Calculated properties

| Formula | Symmetry | Case | Theory | ΔEf [eV/atom] |
|---|---|---|---|---|
| orthorhombic Mg2Rh2O5 | No. 55 | spin-unpolarized | r2SCAN+U | -1.86 |